DFT results

We ran hybrid DFT (HSE06) on a (0 1 0) slab of BaCuSn (C2/m, #12) (8.7 Å thick film) and found that its density of states N(E) averaged over approximately EF ± 0.2 eV is 0.313 states/eV per atom.